Simulation summary

Formula & Symmetry & Theory & Result \\
\hline
rhombohedral TlMn3(CO3)4 & R32 & r2SCAN+U & energy above the convex hull 36 meV atom⁻¹; D(EF) 0.05 per eV per atom; bare linear specific-heat coefficient γb 2.2 mJ/(mol K²); density 4.46 g cm⁻³; formation enthalpy with spin-orbit coupling -1.674 eV atom⁻¹ \\
rhombohedral YTaN2 & R-3m & r2SCAN & energy above the convex hull 110 meV atom⁻¹; cohesive energy (E_coh) 6.96 eV atom⁻¹; D(EF) 0.32 per eV per atom; bare linear specific-heat coefficient γb 3.04 mJ/(mol K²); density 10.17 g cm⁻³; formation enthalpy with spin-orbit coupling -1.544 eV atom⁻¹ \\
orthorhombic In3Ga8Sn3 & Immm & r2SCAN & energy above the convex hull 117 meV atom⁻¹; cohesive energy (E_coh) 2.72 eV atom⁻¹; D(EF) 0.41 per eV per atom; bare linear specific-heat coefficient γb 13.4 mJ/(mol K²); density 6.64 g cm⁻³; formation enthalpy with spin-orbit coupling 0.119 eV atom⁻¹ \\
hexagonal Sc10Si3Sb3 & P-62m & r2SCAN & energy above the convex hull 24 meV atom⁻¹; cohesive energy (E_coh) 4.74 eV atom⁻¹; D(EF) 0.67 per eV per atom; bare linear specific-heat coefficient γb 25.3 mJ/(mol K²); density 4.40 g cm⁻³; formation enthalpy with spin-orbit coupling -0.867 eV atom⁻¹ \\
orthorhombic Cu5AgAu2 & Pbam & r2SCAN & energy above the convex hull 37 meV atom⁻¹; cohesive energy (E_coh) 3.66 eV atom⁻¹; D(EF) 0.27 per eV per atom; bare linear specific-heat coefficient γb 5.12 mJ/(mol K²); density 12.37 g cm⁻³; formation enthalpy with spin-orbit coupling -0.017 eV atom⁻¹ \\
cubic CoRuGaGe & F-43m & r2SCAN & energy above the convex hull 138 meV atom⁻¹; cohesive energy (E_coh) 4.58 eV atom⁻¹; D(EF) 0.30 per eV per atom; bare linear specific-heat coefficient γb 2.80 mJ/(mol K²); density 9.81 g cm⁻³ \\
BaNi2Ge & R-3m & r2SCAN & energy above the convex hull 36 meV atom⁻¹; cohesive energy (E_coh) 4.18 eV atom⁻¹; D(EF) 0.71 per eV per atom; bare linear specific-heat coefficient γb 6.68 mJ/(mol K²); density 6.64 g cm⁻³ \\
monoclinic La6Sb3AsSe2 & C2/m & r2SCAN+rVV10 & energy above the convex hull 16 meV atom⁻¹; cohesive energy (E_coh) 5.35 eV atom⁻¹; D(EF) 0.35 per eV per atom; bare linear specific-heat coefficient γb 10.0 mJ/(mol K²); density 6.27 g cm⁻³; formation enthalpy with spin-orbit coupling -1.839 eV atom⁻¹ \\
Ta4In & C2/m & r2SCAN & energy above the convex hull 53 meV atom⁻¹; cohesive energy (E_coh) 6.80 eV atom⁻¹; D(EF) 0.88 per eV per atom; bare linear specific-heat coefficient γb 10.35 mJ/(mol K²); density 14.92 g cm⁻³; formation enthalpy with spin-orbit coupling 0.041 eV atom⁻¹ \\
orthorhombic Ta5Ga2As & Fmmm & r2SCAN & energy above the convex hull 17 meV atom⁻¹; cohesive energy (E_coh) 6.43 eV atom⁻¹; D(EF) 0.57 per eV per atom; bare linear specific-heat coefficient γb 10.72 mJ/(mol K²); density 14.09 g cm⁻³; formation enthalpy with spin-orbit coupling -0.405 eV atom⁻¹ \\
Ca2Ag5Zn5 & Pmmm & r2SCAN & energy above the convex hull 1 meV atom⁻¹; cohesive energy (E_coh) 2.38 eV atom⁻¹; D(EF) 0.42 per eV per atom; bare linear specific-heat coefficient γb 11.9 mJ/(mol K²); density 6.97 g cm⁻³ \\
tetragonal Ba2Mg4AgGe3 & P-4m2 & r2SCAN & energy above the convex hull 50 meV atom⁻¹; cohesive energy (E_coh) 3.01 eV atom⁻¹; D(EF) 0.20 per eV per atom; bare linear specific-heat coefficient γb 4.8 mJ/(mol K²); density 4.62 g cm⁻³ \\